DFT results

Mg4NiPdAl2 (space group No. 187), 3/3 SL by MACE-MPA-0 (machine-learned potential) → enthalpy of formation -0.35 eV/atom